Calculated properties

| Compound | Space group | System | Theory | Remark | Result |
|---|---|---|---|---|---|
| tetragonal ZnRuSr2N | No. 123 | - | r2SCAN | - | permittivity at 633 nm (ε1) -6.9; permittivity at 633 nm (ε2) 11 |
| monoclinic Os2Sr3O10 | No. 12 | - | r2SCAN | - | electron effective mass 3.80 m_e |
| monoclinic PtSe2O8 | No. 12 | - | G0W0+BSE | - | energy of the lowest bright exciton 4.319 eV; refractive index at 589 nm with excitons 1.914 |
| HfTi5Fe4 | P4/mmm | - | r2SCAN | - | colour CIELAB (L*) 80; colour CIELAB (a*) 1; colour CIELAB (b*) 0.00; colour CIELAB (C*) 1 |
| orthorhombic NpCoCsS3 | No. 63 | - | r2SCAN+rVV10 | - | field gradient Vzz (Cs) 7.58 ×10²¹ V/m²; field gradient's asymmetry (Cs) 0.59; quadrupole coupling size (Cs) 0.628 MHz; highest NQR line (Cs) 0.130 MHz; field gradient Vzz (Co) 3.41 ×10²¹ V/m²; field gradient's asymmetry (Co) 0.33 |
| Mg4IrIn | C2/c | - | r2SCAN | - | nearest neighbours (Mg–Ir) 2.65 Å; nearest neighbours (Mg–In) 2.96 Å |
| orthorhombic CuSeS | No. 31 | - | r2SCAN | - | volume 18 Å³/atom |
| La3Ag3Ga | C2/m | - | r2SCAN | - | plasma frequency 2.25 eV; rms Fermi velocity 2.46 ×10⁵ m/s; resistivity times mean free path 26.1 ×10⁻¹⁶ Ω m²; lowest plasma frequency 1.80 eV; highest plasma frequency 2.81 eV; resistivity times mean free path along best axis 17.8 ×10⁻¹⁶ Ω m² |
| Nb3Ru4Sn | Pmma | 99Ru Mössbauer spectrum | r2SCAN | - | mean isomer shift against Ru metal -0.20 mm/s |
| tetragonal PtBaSi3 | No. 107 | - | PBEsol + SOC | - | plasma energy 4.3 eV; root mean square Fermi speed 0.63 ×10⁶ m/s; coupling weighted logarithmic mean phonon energy 22 meV; coupling weighted root mean square phonon energy 27 meV; lambda times mean square phonon energy 330 meV²; phonon energy below which half of lambda lies 25 meV |
| triclinic C36H29N3O8 | No. 1 | - | r2SCAN+rVV10 | - | energy above hull 200 meV/atom; cohesive energy 5.25 eV/atom; density 1.47 g/cm³ |
| rhombohedral CrSc3Na4Se8 | No. 166 | - | r2SCAN | - | magnetic moment 0.0 μB/atom |
| orthorhombic Ga5Ge2 | No. 62 | treated as non-magnetic | r2SCAN | - | formation energy 0.0 eV/atom |
| hexagonal Cr3RbS3 | No. 176 | - | r2SCAN | - | electron mass (in the ab plane) 9.8 m_e; electron mass (along c) 0.46 m_e |
| Pr2Re3Si5 | P4/mnc | - | r2SCAN | - | volume 17 Å³/atom |
| monoclinic CuAsSe4 | No. 15 | - | AM05 | doubtful: it includes the strain energy of another functional's geometry | formation energy 0.1 eV/atom |
| monoclinic PtBaSb2 | No. 10 | - | HSE06 | - | lowest optical phonon at the zone centre (negative if imaginary) 68.62 cm⁻¹ |
| Sr2AuN | R-3m | - | r2SCAN + SOC | - | valence spin splitting 0.00 meV; valence spin splitting coefficient α 0.00 eV Å; conduction spin splitting 0.00 meV; conduction spin splitting coefficient α 0.00 eV Å |
| Heusler AlVNi2 | - | - | r2SCAN | - | shear modulus 64 GPa; Young's modulus 175 GPa |
| smirnite (Bi2O5Te) | - | tellurium-site iron (Fe_Te), growth conditions giving the lowest defect formation energy | r2SCAN+rVV10 with HSE06 band edges | - | formation energy with Fermi level at valence band top (charge 0) 2.45 eV; formation energy with Fermi level at valence band top (charge -1) 3.89 eV; formation energy with Fermi level at valence band top (charge -2) 5.97 eV |
| film of Fm-3m sodium chloride (100) on P2_1/m PbTi3O7(001) | - | - | r2SCAN+rVV10 | - | work of separation 0.381 J/m²; shortest distance across 2.40 Å; interface dipole -0.627 eV |
| orthorhombic MnAs2 | No. 58 | - | PBEsol | - | density 7.40 g/cm³; energy above competing phases -24 meV/atom; states at Fermi level 0.38 per eV per atom |
| monoclinic RuFe2I8 | No. 12 | - | r2SCAN+U+rVV10 | - | hole mass (along c) 2.0 m_e; hole mass (along b) 2.4 m_e |
| film of Fm-3m cobalt disilicide (111) on Pm-3m ScPd3(111) | - | - | r2SCAN+rVV10 | - | work of separation 3.49 J/m²; shortest distance across 2.26 Å; contact potential 0.71 eV |